Simulation summary

Formula; Symmetry; Theory; Remark; Result
NiCoAsO6; P-31c; r2SCAN+U; -; "cell volume V (18 atoms) 169.4 Å³; volume per atom 9.410 Å³"
Sr2HgSn; Pm-3m; PET-OMAD-S (machine-learned potential); -; "cell volume V 496.5 Å³; number of atoms in the cell 16; volume per atom 31.03 Å³"
CoMnSe2; I-42d; HSEsol; -; cell volume V (Z = 4) 370.6 Å³
ordered Hf0.5Ti0.5NiGe; R3m; HISS; -; cell volume V (hexagonal axes, 18 atoms) 276.8 Å³
Pd2CuGa; P4/mmm; DFT (PBEsol); -; "cell volume V 54.10 Å³; number of formula units Z 1"
AlInN2; Pm; PET-OMat-S (machine-learned potential); -; "cell volume V 129.5 Å³; number of formula units Z 3"
Pd6Se; R-3m; GFN1-xTB (tight binding); -; "cell volume V (hexagonal axes) 329.1 Å³; number of formula units Z 3"
dilithium tungstate; I-42d; PBE0; -; cell volume V (28 atoms) 355.6 Å³
CrTiO4; P21/c; r2SCAN+U; -; "cell volume V 119.5 Å³; number of atoms in the cell 12"
HfTi2VO8; Pm; DFT (PBEsol); -; "cell volume V (Z = 1) 128.8 Å³; volume per atom 10.74 Å³"
HfTaZr; P3m1; r2SCAN meta-GGA; doubtful; "cell volume V 63.02 Å³; number of formula units Z 1; volume per atom 21.00 Å³"
Ti2CN; R-3m; DFT (PBEsol); -; cell volume V (hexagonal axes, Z = 3) 115.2 Å³